UBa2Na2O2S4 (P-1), +1.5% isotropic strain within the (001) plane | r2SCAN | first-shell Na bond distance (max.): 2.440 angstrom